Computed values

Sr₂InO₃F (P4/nmm, no. 129) by HSE06 -> computed smallest valence-to-conduction band separation at the same k-point 4.52 eV, computed band gap in the presence of spin-orbit coupling 3.57 eV